{"formula": "BaYAgTe2Se", "sg": "Cmcm", "xc": "r2SCAN+rVV10", "mean phonon frequency (Ag) [cm-1]": 85, "mean phonon frequency (Ba) [cm-1]": 80, "mean phonon frequency (Y) [cm-1]": 124, "mean phonon frequency (Te) [cm-1]": 100, "mean phonon frequency (Se) [cm-1]": 135}
{"formula": "YbCdSn", "sg": "P-62m", "xc": "r²SCAN", "mean phonon frequency (Yb) [cm-1]": 73, "mean phonon frequency (Cd) [cm-1]": 88, "mean phonon frequency (Sn) [cm-1]": 111}
{"formula": "Cd1 Na4 P2", "sg": "R-3m, No. 166", "xc": "r2SCAN+rVV10", "mean phonon frequency (Na) [cm-1]": 150, "mean phonon frequency (Cd) [cm-1]": 95, "mean phonon frequency (P) [cm-1]": 215}
{"formula": "Sb2AsSe2", "sg": "C2/m", "xc": "r2SCAN+rVV10", "mean phonon frequency (Sb) [cm-1]": 103, "mean phonon frequency (As) [cm-1]": 156, "mean phonon frequency (Se) [cm-1]": 130}
{"formula": "B4 Ba1 O12 Sc3", "sg": "R32, No. 155", "xc": "r²SCAN", "mean phonon frequency [cm-1]": 488, "Debye temperature of the mean phonon frequency [K]": 937, "widest phonon gap [cm-1]": 176, "zero point energy [meV/atom]": 90.8, "isochoric specific heat at 298 K [J/(g K)]": 0.652}
{"formula": "KLiBeF4", "sg": "P63", "xc": "r²SCAN", "mean phonon frequency (K) [cm-1]": 114, "mean phonon frequency (Li) [cm-1]": 470, "mean phonon frequency (Be) [cm-1]": 729, "mean phonon frequency (F) [cm-1]": 284}
{"formula": "Ba2 Mg1 S5 Sn1", "sg": "Cmc21, No. 36", "xc": "r2SCAN+rVV10", "mean phonon frequency (Ba) [cm-1]": 91, "mean phonon frequency (Mg) [cm-1]": 217, "mean phonon frequency (Sn) [cm-1]": 140, "mean phonon frequency (S) [cm-1]": 212}
{"formula": "H3 Na1 Ni1", "sg": "Pm-3m, No. 221", "xc": "r²SCAN", "mean phonon frequency [cm-1]": 697, "Debye temperature of the mean phonon frequency [K]": 1337, "widest phonon gap [cm-1]": 349, "zero point energy [meV/atom]": 129.6, "isochoric specific heat at 298 K [J/(g K)]": 0.730}
{"formula": "Fe2 Mn1 Sn3", "sg": "Cmmm, No. 65", "xc": "r²SCAN", "mean phonon frequency (Mn) [cm-1]": 204, "mean phonon frequency (Fe) [cm-1]": 192, "mean phonon frequency (Sn) [cm-1]": 121}
{"formula": "Ti2Pt2GaSb", "sg": "I-42d", "xc": "r²SCAN", "mean phonon frequency (Ti) [cm-1]": 240, "mean phonon frequency (Pt) [cm-1]": 123, "mean phonon frequency (Ga) [cm-1]": 171, "mean phonon frequency (Sb) [cm-1]": 158}
{"formula": "Zn2SiO4 (zinc silicate)", "sg": "R-3, No. 148", "xc": "r²SCAN", "mean phonon frequency (Zn) [cm-1]": 191, "mean phonon frequency (Si) [cm-1]": 585, "mean phonon frequency (O) [cm-1]": 501}
{"formula": "I3 La2 N1", "sg": "C2/m, No. 12", "xc": "r2SCAN+rVV10", "mean phonon frequency (La) [cm-1]": 119, "mean phonon frequency (N) [cm-1]": 360, "mean phonon frequency (I) [cm-1]": 83}
{"formula": "B2 Ca1 Rh3", "sg": "P6/mmm, No. 191", "xc": "r²SCAN", "mean phonon frequency (Ca) [cm-1]": 173, "mean phonon frequency (Rh) [cm-1]": 176, "mean phonon frequency (B) [cm-1]": 476}
{"formula": "ordered Ge0.25Si0.75", "sg": "P-4m2, No. 115", "xc": "r²SCAN", "mean phonon frequency (Ge) [cm-1]": 192, "mean phonon frequency (Si) [cm-1]": 337}
{"formula": "cubic perovskite barium ruthenate", "sg": "Pm-3m, No. 221", "xc": "r²SCAN", "mean phonon frequency (Ba) [cm-1]": 115, "mean phonon frequency (Ru) [cm-1]": 229, "mean phonon frequency (O) [cm-1]": 350}
{"formula": "Sr4TiRuO8", "sg": "Cmmm", "xc": "r²SCAN", "mean phonon frequency (Sr) [cm-1]": 135, "mean phonon frequency (Ti) [cm-1]": 307, "mean phonon frequency (Ru) [cm-1]": 267, "mean phonon frequency (O) [cm-1]": 374}
{"formula": "Ag1 Ca2 Cu1 F8", "sg": "P-1, No. 2", "xc": "r²SCAN", "mean phonon frequency (Ag) [cm-1]": 149, "mean phonon frequency (Ca) [cm-1]": 219, "mean phonon frequency (Cu) [cm-1]": 208, "mean phonon frequency (F) [cm-1]": 279}
{"formula": "olivine-type LiMgAsO4", "xc": "r²SCAN", "mean phonon frequency (Li) [cm-1]": 315, "mean phonon frequency (Mg) [cm-1]": 313, "mean phonon frequency (As) [cm-1]": 334, "mean phonon frequency (O) [cm-1]": 472}
{"formula": "F6 In1 Sc1 Zn1", "sg": "P312, No. 149", "xc": "r²SCAN", "mean phonon frequency (Zn) [cm-1]": 180, "mean phonon frequency (Sc) [cm-1]": 300, "mean phonon frequency (In) [cm-1]": 49, "mean phonon frequency (F) [cm-1]": 260}
{"formula": "In1 Se3", "sg": "P1, No. 1", "xc": "r2SCAN+rVV10", "mean phonon frequency (In) [cm-1]": 118, "mean phonon frequency (Se) [cm-1]": 135}
{"formula": "PrSc3(BO3)4 (praseodymium scandium borate)", "sg": "C2/c, No. 15", "xc": "r²SCAN", "mean phonon frequency (Pr) [cm-1]": 125, "mean phonon frequency (Sc) [cm-1]": 286, "mean phonon frequency (B) [cm-1]": 896, "mean phonon frequency (O) [cm-1]": 492}
{"formula": "Zn2P2S6 (zinc phosphorus trisulfide)", "sg": "C2/m, No. 12", "xc": "r2SCAN+rVV10", "mean phonon frequency (Zn) [cm-1]": 104, "mean phonon frequency (P) [cm-1]": 414, "mean phonon frequency (S) [cm-1]": 253}
{"formula": "AlCrSbO6", "sg": "P42nm", "xc": "r2SCAN+U", "mean phonon frequency (Al) [cm-1]": 392, "mean phonon frequency (Cr) [cm-1]": 344, "mean phonon frequency (Sb) [cm-1]": 235, "mean phonon frequency (O) [cm-1]": 496}
{"formula": "VAl10", "sg": "Fd-3m", "xc": "r²SCAN", "mean phonon frequency (V) [cm-1]": 281, "mean phonon frequency (Al) [cm-1]": 242}
{"formula": "Mg2GeO4 (magnesium orthogermanate)", "sg": "Imma, No. 74", "xc": "r²SCAN", "mean phonon frequency (Mg) [cm-1]": 360, "mean phonon frequency (Ge) [cm-1]": 275, "mean phonon frequency (O) [cm-1]": 488}
{"formula": "ordered Mg0.5Hg0.5O", "sg": "R-3m, No. 166", "xc": "r²SCAN", "mean phonon frequency (Mg) [cm-1]": 308, "mean phonon frequency (Hg) [cm-1]": 106, "mean phonon frequency (O) [cm-1]": 434}
{"formula": "La3MnS6", "sg": "Cmc21", "xc": "r2SCAN+rVV10", "mean phonon frequency [cm-1]": 173, "Debye temperature of the mean phonon frequency [K]": 332, "widest phonon gap [cm-1]": 0, "zero point energy [meV/atom]": 32.2, "isochoric specific heat at 298 K [J/(g K)]": 0.351}
{"formula": "Ga5 H1 O8", "sg": "P63mc, No. 186", "xc": "r²SCAN", "mean phonon frequency (Ga) [cm-1]": 241, "mean phonon frequency (O) [cm-1]": 489, "mean phonon frequency (H) [cm-1]": 1585}
{"formula": "Cr1 O8 W2 Y1", "sg": "P2/c, No. 13", "xc": "r2SCAN+U", "mean phonon frequency (Y) [cm-1]": 191, "mean phonon frequency (Cr) [cm-1]": 271, "mean phonon frequency (W) [cm-1]": 187, "mean phonon frequency (O) [cm-1]": 454}
{"formula": "Cu1 Mg5 O6", "sg": "C2/m, No. 12", "xc": "r²SCAN", "mean phonon frequency (Cu) [cm-1]": 201, "mean phonon frequency (Mg) [cm-1]": 345, "mean phonon frequency (O) [cm-1]": 434}
{"formula": "Ge2 Rh2 Y1", "sg": "I4/mmm, No. 139", "xc": "r²SCAN", "mean phonon frequency (Y) [cm-1]": 118, "mean phonon frequency (Rh) [cm-1]": 169, "mean phonon frequency (Ge) [cm-1]": 197}
{"formula": "Co1 Nd1 Si3", "sg": "I4mm, No. 107", "xc": "r²SCAN", "mean phonon frequency (Nd) [cm-1]": 119, "mean phonon frequency (Co) [cm-1]": 239, "mean phonon frequency (Si) [cm-1]": 272}